DFT results

| Crystal | Symmetry | Case | Theory | Result |
|---|---|---|---|---|
| LiIr2O6 | P321 | - | PBEsol+DMFT at 600 K | share of the density of states projected onto magnetic ions at the poorer gap edge in dynamical mean-field theory (0 if there is no gap or a wide band sets it) 0.00 % |
| Mn1 Rh7 Sc8 | Pm-3m, #221 | double counting: fixed, bands: r2scan, kelvin: 600 | r²SCAN+DMFT at 600 K with a fixed double counting | share of the density of states projected onto magnetic ions at the poorer gap edge in dynamical mean-field theory (0 if there is no gap or a wide band sets it) 0.00 % |
| Cu2 O1 Ti4 | Fd-3m, #227 | - | r²SCAN+DMFT at 600 K with a fixed double counting | share of the density of states projected onto magnetic ions at the poorer gap edge in dynamical mean-field theory (0 if there is no gap or a wide band sets it) 0.00 % |
| V2Cr2C3 | C2/m | - | PBEsol+DMFT at 600 K with a fixed double counting | share of the density of states projected onto magnetic ions at the poorer gap edge in dynamical mean-field theory (0 if there is no gap or a wide band sets it) 0.00 % |
| Al1 Ni2 V1 | Fm-3m, #225 | double counting: fixed, kelvin: 600 | PBEsol+DMFT at 600 K with a fixed double counting | share of the density of states projected onto magnetic ions at the poorer gap edge in dynamical mean-field theory (0 if there is no gap or a wide band sets it) 0.00 % |
| Co1 Ru3 | P-3m1, #164 | - | PBEsol+DMFT at 600 K with a fixed double counting | share of the density of states projected onto magnetic ions at the poorer gap edge in dynamical mean-field theory (0 if there is no gap or a wide band sets it) 0.00 % |
| Co2 Fe1 Ni1 P4 Sr2 | P-4m2, #115 | double counting: fixed, bands: r2scan, kelvin: 600 | r²SCAN+DMFT at 600 K with a fixed double counting | share of the density of states projected onto magnetic ions at the poorer gap edge in dynamical mean-field theory (0 if there is no gap or a wide band sets it) 0.00 % |
| Co9 Lu6 Mn1 Si2 | P-3m1, #164 | double counting: fixed, bands: pbesol, kelvin: 600 | PBEsol+DMFT at 600 K with a fixed double counting | share of the density of states projected onto magnetic ions at the poorer gap edge in dynamical mean-field theory (0 if there is no gap or a wide band sets it) 0.00 % |
| Co1 Fe1 Mn1 | P-3m1, #164 | double counting: fixed, kelvin: 600 | r²SCAN+DMFT at 600 K with a fixed double counting | share of the density of states projected onto magnetic ions at the poorer gap edge in dynamical mean-field theory (0 if there is no gap or a wide band sets it) 0.00 % |
| Mg1 O10 V4 | P-1, #2 | - | r²SCAN+DMFT at 600 K | share of the density of states projected onto magnetic ions at the poorer gap edge in dynamical mean-field theory (0 if there is no gap or a wide band sets it) 64 % |
| TiTaN | P3m1 | double counting: fixed, bands: r2scan, kelvin: 600 | r²SCAN+DMFT at 600 K with a fixed double counting | share of the density of states projected onto magnetic ions at the poorer gap edge in dynamical mean-field theory (0 if there is no gap or a wide band sets it) 0.00 % |
| La1 Ni2 Pt3 | P6/mmm, #191 | double counting: fixed, kelvin: 600 | PBEsol+DMFT at 600 K with a fixed double counting | share of the density of states projected onto magnetic ions at the poorer gap edge in dynamical mean-field theory (0 if there is no gap or a wide band sets it) 0.00 % |
| Fe3 Sn1 | Pm-3m, #221 | - | PBEsol+DMFT at 600 K with a fixed double counting | share of the density of states projected onto magnetic ions at the poorer gap edge in dynamical mean-field theory (0 if there is no gap or a wide band sets it) 0.00 %; mean persistent Fe moment (DMFT) 1.97 μ_B |
| Cu1 Ni4 Si3 Sr1 | Cmcm, #63 | double counting: fixed, bands: r2scan, kelvin: 600 | r²SCAN+DMFT at 600 K with a fixed double counting | share of the density of states projected onto magnetic ions at the poorer gap edge in dynamical mean-field theory (0 if there is no gap or a wide band sets it) 0.00 % |
| C2 N4 Na1 Ti1 | Pbcn, #60 | double counting: fixed, bands: r2scan, kelvin: 600 | r²SCAN+DMFT at 600 K with a fixed double counting | share of the density of states projected onto magnetic ions at the poorer gap edge in dynamical mean-field theory (0 if there is no gap or a wide band sets it) 0.00 % |
| Fe4 Pd1 Rh3 | Im-3m, #229 | double counting: fixed, bands: r2scan, kelvin: 600 | r²SCAN+DMFT at 600 K with a fixed double counting | share of the density of states projected onto magnetic ions at the poorer gap edge in dynamical mean-field theory (0 if there is no gap or a wide band sets it) 0.00 %; mean persistent Fe moment (DMFT) 2.82 μ_B |
| Mg1 Mo2 O4 | Fd-3m, #227 | u: 4.0, double counting: following, bands: r2scan, kelvin: 600 | r²SCAN+DMFT at 600 K with U = 4 eV | share of the density of states projected onto magnetic ions at the poorer gap edge in dynamical mean-field theory (0 if there is no gap or a wide band sets it) 0.00 % |
| N6 Ti4 Y1 | Cmcm, #63 | - | r²SCAN+DMFT at 600 K with a fixed double counting | share of the density of states projected onto magnetic ions at the poorer gap edge in dynamical mean-field theory (0 if there is no gap or a wide band sets it) 0.00 % |